Computed values

Within r²SCAN, IrB2 in C2/m is found to have a unit cell volume (12 atoms) of 113.2 Å³. IrNiSi in P4/nmm was studied in r²SCAN, where its unit cell volume (Z = 2) equals 73.74 Å³. BaCaF2 in R-3m was studied in MS-B86bl, where its unit cell volume (hexagonal axes, 12 atoms) equals 330.9 Å³. Within r²SCAN, FeNiMn2O6 in R3 (remark: not the ground state) is found to have a unit cell volume (hexagonal axes) of 287.2 Å³ and a number of formula units Z of 3.